orthorhombic ordered InP₀.₄As₀.₆ (space group Imm2), +1% biaxial strain parallel to (010) by GFN1-xTB (tight binding) → lowest optical phonon at the zone centre (negative if imaginary) 20.08 cm⁻¹
ScYN2 (space group R3m) by PET-OMat-S+D3(BJ) (machine-learned potential) → lowest optical phonon at the zone centre (negative if imaginary) 115.0 cm⁻¹